Calculated properties

B3LYP predicts that karrooite (MgTi2O5) (space group No. 63) has a calculated band gap of 4.75 eV. As measured, it has a band gap of 3.4 eV (pseudobrookite).
hybrid DFT (HSE06) predicts that NaAg2NiCl6 (space group P1) has a calculated band gap of 0.63 eV.
r2SCAN+rVV10 predicts that Rb2KTlBr4 (space group No. 10) has a calculated band gap of 4.09 eV.
hybrid DFT (HSE06) gives a random substitutional alloy of Cd0.625Zn0.375S (space group No. 186) a calculated band gap of 2.55 eV.
hybrid DFT (HSE06) predicts that AgCrZrS4 (space group No. 10) has a calculated band gap of 1.42 eV.
DD-r2SCANH with spin-orbit coupling predicts that RuSeS (space group No. 198) has a calculated band gap of 1.01 eV.
hybrid DFT (HSE06) predicts that CsK3Na2As2 (space group No. 156) has a calculated band gap of 0.80 eV.
GW (G0W0 from r2SCAN) gives Sc2S3 (space group No. 70) a calculated band gap of 2.50 eV. In the lab, it shows a band gap of 2.8 eV.
hybrid DFT (HSE06) gives BaPbI (space group No. 166) a calculated band gap of 0.00 eV.
hybrid DFT (HSE06) predicts that CuPSe4 (space group No. 15) has a calculated band gap of 1.28 eV.
r2SCAN+U+rVV10 predicts that Rb6Mn3Cl14 (space group No. 143) has a calculated band gap of 0.37 eV.
hybrid DFT (HSE06) gives Li3Mg2RhO6 (space group No. 12) a calculated band gap of 1.44 eV.
r2SCAN+rVV10 predicts that CdIn2Se4 (space group No. 121) has a calculated band gap of 1.20 eV. Measurements on CdIn2Se4 (α, P-42m) find a band gap of 1.48 eV (indirect, optical absorption).
hybrid DFT (HSE06) predicts that YScTe2Se2 (space group No. 2) has a calculated band gap of 0.94 eV.
hybrid DFT (HSE06) gives Pt3AgCu2Al2 (space group No. 47) a calculated band gap of 0.00 eV.
hybrid DFT (HSE06) gives CoRh4PtNi2 (space group No. 8) a calculated band gap of 0.00 eV.
hybrid DFT (HSE06) gives 4H-BaSrMn2O6 a calculated band gap of 3.44 eV.
HSEsol+SOC gives TaGe2 (space group No. 70) a calculated band gap of 0.00 eV. In the lab, TaGe2 (C40, P6222) shows a band gap of 0 eV (a metal, no gap).
RS-DDH gives In2Se2BrI (space group No. 8) (with the lattice vectors of In2Te2BrI) a calculated band gap of 3.10 eV.
hybrid DFT (HSE06) gives KLiHgTe2 (space group No. 119) a calculated band gap of 1.34 eV.
hybrid DFT (HSE06) predicts that Y3NS2 (space group No. 164) has a calculated band gap of 0.00 eV.
DFT (r2SCAN) gives MoAu5 (space group No. 65) (with the lattice vectors of MoRh5) a calculated band gap of 0.00 eV.
DFT-PBEsol predicts that ScMnCo2C (space group P4/mmm) has a calculated band gap of 0.00 eV.
hybrid DFT (HSE06) predicts that Rb2U2HfSe6 (space group No. 12) has a calculated band gap of 0.96 eV.